DFT results

ruthenium molybdenum telluride (RuMo2Te4) in P-1 | r2SCAN+rVV10 | elastic constant (C45): 1.4 GPa | elastic constant (C46): 0.3 GPa | elastic constant (C56): 0.2 GPa
AgTi2(AsO4)3 in R-3c | r2SCAN + spin-orbit coupling | valence spin splitting: 0.00 meV | valence spin splitting coefficient α: 0.00 eV Å | conduction spin splitting: 0.00 meV | conduction spin splitting coefficient α: 0.00 eV Å
CaTaWO6 in P42nm | r2SCAN+U | energy above hull: 93 meV/atom | density: 7.40 g/cm³
Th(HPO3)2 in P-3m1 | r2SCAN+rVV10 | field gradient Vzz (Th): 23.6 ×10²¹ V/m² | field gradient's asymmetry (Th): 0.00 | quadrupole coupling size (Th): 1772 MHz | highest NQR line (Th): 532 MHz | field gradient Vzz (H): 1.73 ×10²¹ V/m² | field gradient's asymmetry (H): 0.00
barium strontium titanium oxide (BaSr2TiO5) in Immm | DFT-r2SCAN | mean Bader basin volume (Ba): 24.0 Å³ | mean Bader basin volume (Sr): 16.7 Å³ | mean Bader basin volume (Ti): 6.8 Å³ | mean Bader basin volume (O): 14.4 Å³
Ni-Pd-Ga compound Ni2PdGa3 in P4/mmm | DFT-r2SCAN | colour CIELAB (L*): 72 | colour CIELAB (a*): -5 | colour CIELAB (b*): 0.00 | colour CIELAB (C*): 5
potassium silver fluoride (K3AgF6) in P2_1/c | r2SCAN shifted to the HSE06 gap | refractive index at 589 nm (at 6° from c): 1.59 | refractive index at 589 nm (nearly perpendicular to the bc plane): 1.60 | refractive index at 589 nm (along b): 1.60
C5RuSe5 in C2/c, at 8 GPa | r2SCAN+rVV10 (remark: doubtful) | hole mass (harmonic mean over directions): 0.874 m_e
Ca-In compound Ca2In in Pnma, (101) surface, terminated by In over Ca and Ca | DFT-r2SCAN | work function: 3.16 eV
MgHg4SeTe4 in Imm2 | HISS+SOC | volume: 32.7 Å³/atom
Cs-Au-Ga compound CsAuGa2 in Cmcm | DFT-r2SCAN | plasma frequency: 3.39 eV | rms Fermi velocity: 5.01 ×10⁵ m/s | resistivity times mean free path: 24.8 ×10⁻¹⁶ Ω m² | lowest plasma frequency: 1.28 eV | highest plasma frequency: 4.07 eV | resistivity times mean free path along best axis: 17.2 ×10⁻¹⁶ Ω m²
La2P in I4/mmm | DFT-PBEsol | calculated band gap: 0.00 eV
hafnium nickel palladium arsenide (Hf3NiPd3As4) in Pm | DFT-r2SCAN | volume: 17.4 Å³/atom
lutetium manganese oxide (Lu2Mn2O7) in Fd-3m, temperature: 300 | r2SCAN+U | share of the heat-carrying phonons' scattering that is by four-phonon collisions at 300 K by the Boltzmann equation in r2SCAN+U: 13.2 % | free path beyond which half of the heat is carried at 300 K by the Boltzmann equation in r2SCAN+U: 57.3 nm
potassium zinc selenide (K2ZnSe2) in Ibam | r2SCAN+rVV10 | electron density of states mass: 0.26 m_e | effective density of conduction states at 300 K: 3.3e+18 per cm³ | distance to the next conduction band: 1.11 eV | hole mass: 2.9 m_e | hole density of states mass: 5.5 m_e | effective density of valence states at 300 K: 3.3e+20 per cm³
Fe-Ga compound Fe3Ga in I4/mmm | DFT-r2SCAN | interband ε2 (3 eV): 16 | interband ε2 (5 eV): 6.3